monoclinic ZrRbCl5 in #12
functional: r2SCAN+rVV10
density: 3.03 g/cm³
energy above competing phases: 46 meV/atom
cohesive energy: 4.15 eV/atom